Calculations on the (221) surface of cubic BaPbO3 (Pm-3m) with r²SCAN+rVV10 yield a surface energy γ of 1.3 J/m2.
Calculations on CaYIr2Ga (100) (Imm2, No. 44) (10.1 Å thick layer) with PBEsol yield a surface energy γ of 1.4 J/m2.